First-principles data

Pb2MnReO6 (I4mm) by r²SCAN+U => size of the spin moment per manganese atom with spin-orbit interaction included 4.01 μB, size of the spin moment per rhenium atom with spin-orbit interaction included 0.32 μB
ordered VI1.5Br1.5 (Pm) by r²SCAN+U+rVV10 => size of the spin moment per vanadium atom with spin-orbit interaction included 1.85 μB
Rb3Sr3IrO8 (R-3m) by r²SCAN => size of the spin moment per iridium atom with spin-orbit interaction included 0.83 μB, net spin moment with SOC 1.86 μB per formula unit
CsCdNpI6 (C2) by r²SCAN+U => size of the spin moment per neptunium atom with spin-orbit interaction included 3.74 μB, net spin moment with SOC 3.89 μB per formula unit